Simulation summary

Compound	Symmetry	Case	Theory	Remark	Result
In4Rh2La3	P-6, no. 174	-	r2SCAN meta-GGA	-	bulk modulus 77 GPa
SmTe3	Cmcm, no. 63	-	r2SCAN+D4	-	formation energy -1.14 eV per atom
LiSbO3	Pnna, no. 52	-	r2SCAN meta-GGA	-	hole mass (along c) 1.2 m_e; hole mass (along b) 4.3 m_e; hole mass (along a) 8.6 m_e
La4SeS3F4	Fmm2, no. 42	-	r2SCAN meta-GGA	-	mean electronic relative permittivity 5.374; long-wavelength refractive index (mean over directions) 2.318
Er2Ba3O5Cl2	I4/mmm, no. 139	-	r2SCAN meta-GGA	-	volume 19.9 Å³ per atom
Zn3Co4Nb2	C2/m, no. 12	-	r2SCAN meta-GGA	-	largest spin moment within a sphere 1.63 μB
TeSe5(01-1) surface	P1, no. 1	-	r2SCAN+rVV10	-	surface energy 0.22 J/m²
ScAsO4	Cmcm	-	r2SCAN meta-GGA	-	distance to the next valence band 0.00 eV
TcBaN3	Cmcm, no. 63	-	HSE06 hybrid DFT	-	density of states within about 0.2 eV of the Fermi level 0.262 states/eV per atom
C4H12Co2N2O8P2	P-1, no. 2	-	r2SCAN+U+rVV10	-	formation energy -0.98 eV per atom
NaCaSiO3(OH)	P21	interstitial O, in the growth that favours it most	r2SCAN with HSE06 band edges	further charges may be stable	formation energy with Fermi level in mid gap 2.20 eV
SnBaLi2STeSe2	Cm, no. 8	-	GGA-PBEsol	-	hole mass (harmonic mean over directions) 0.711 m_e
EuCa2SbO6	Pc, no. 7	-	r2SCAN meta-GGA	-	mean electron effective mass 47.00 electron masses
Al5PdNiZr	I4mm, no. 107	-	r2SCAN meta-GGA	-	elastic constant (C11) 240 GPa; elastic constant (C12) 59.0 GPa; elastic constant (C13) 85.3 GPa; elastic constant (C33) 233 GPa; elastic constant (C44) 97.0 GPa; elastic constant (C66) 83.5 GPa
AlPtMg	P-62m, no. 189	-	r2SCAN meta-GGA	-	elastic constant (C11) 157 GPa; elastic constant (C12) 97.1 GPa; elastic constant (C13) 104 GPa; elastic constant (C33) 152 GPa; elastic constant (C44) 59.5 GPa
Al2Se3	P2_1/c, no. 14	-	r2SCAN+SOC	-	valence spin splitting 0.00 meV; valence spin splitting coefficient α 0.00 eV Å; conduction spin splitting 0.00 meV; conduction spin splitting coefficient α 0.00 eV Å
IrScBa2O6	Fm-3m, no. 225	-	HSE06 hybrid DFT	-	sizes of the largest moments within atomic spheres (Ir) 0.91 μB; sizes of the largest moments within atomic spheres (O) 0.11 μB
Li3FeVP2O10H2	P1, no. 1	-	r2SCAN+U	-	electrons per atom (filled shells, Fe 3d) 6.2; band centre from the valence band top (filled shells, Fe 3d) -3.24 eV; electrons per atom (filled shells, V 3d) 3.1; band centre from the valence band top (filled shells, V 3d) -2.50 eV; electrons per atom (filled shells, H 1s) 0.3; band centre from the valence band top (filled shells, H 1s) -7.43 eV
NiPS3	C2/m, no. 12	+1% strain applied along the [100] axis	DFT-LDA	-	net magnetic moment 0.00 μB per atom
Zn2OsMn4MoC	Pmmm, no. 47	-	revTPSS	-	density 9.86 g/cm³; states at Fermi level 0.75 per eV per atom
BaO2	Cmcm, no. 63	-	HSE06+BSE	-	binding energy of the lowest direct exciton 1.810 eV
In2Ca5Ge	I4/mcm, no. 140	-	r2SCAN meta-GGA	-	states at the Fermi level per eV per atom of its element (Ca 3d) 0.45; states at the Fermi level per eV per atom of its element (In 5s) 0.027; states at the Fermi level per eV per atom of its element (In 5p) 0.98; states at the Fermi level per eV per atom of its element (Ge 4s) 0.013; states at the Fermi level per eV per atom of its element (Ge 4p) 0.42
CrGe2F6	C2/c	-	r2SCAN+U+rVV10 shifted to the HSE06 gap	-	refractive index at 589 nm (along b) 1.60; refractive index at 589 nm (at 10° from c) 1.61; refractive index at 589 nm (at 39° from a) 1.63
HfZrO4	Pc	La on Hf's site next to Y on Zr's site, an ordered alloy	HSE06 hybrid DFT	-	metastable transition level above valence band (0/-1) 1.31 eV; metastable transition level below conduction band (0/-1) 4.27 eV; metastable transition level above valence band (-1/-2) 0.82 eV; metastable transition level below conduction band (-1/-2) 4.76 eV
Bi3Pb	Im-3m, no. 229	-	r2SCAN+rVV10	-	shear modulus 21 GPa; Young's modulus 56 GPa
Ru3Hf2Sb2	R3m, no. 160	-	r2SCAN meta-GGA	-	bulk modulus 188 GPa
Ir5WTi3Ta3	Cmmm, no. 65	2:2 superlattice	r2SCAN meta-GGA	-	formation energy -0.65 eV per atom
Bi2O2ICl	P4mm	-	r2SCAN shifted to the HSE06 gap+SOC	-	calculated onset above band gap 0.62 eV; onset of direct absorption at 10 per μm 3.05 eV; direct absorption at 589 nm 0.00 per μm; efficiency of an ideal solar cell 0.5 μm thick by direct absorption 9.6 %
Nb3BiTe3	P6_3/m, no. 176	-	r2SCAN+rVV10	-	shear modulus 35.1 GPa; Young's modulus 89.8 GPa; Poisson ratio 0.28; density 7.84 g/cm³; hydrostatic bulk modulus 66.3 GPa; universal anisotropy index 1.1
ordered Ba3BiAs0.5P0.5	P2_1/c, no. 14	-	r2SCAN+rVV10	-	elastic constant (C44) 14.1 GPa; elastic constant (C55) 10.2 GPa; elastic constant (C66) 15.2 GPa; elastic constant (C15) -0.1 GPa; elastic constant (C25) -0.4 GPa; elastic constant (C35) 0.4 GPa
C13H14N6O3	P-1	-	r2SCAN+rVV10 shifted to the HSE06 gap	-	refractive index at 589 nm (at 12° from a) 1.58; refractive index at 589 nm (at 29° from b) 1.80; refractive index at 589 nm (at 45° from c) 1.86
CsDyS4	P4/nbm	Se on S's site, in the growth that favours it most	r2SCAN+rVV10 with HSE06 band edges	further charges may be stable	formation energy with Fermi level at valence band top (charge 0) 0.18 eV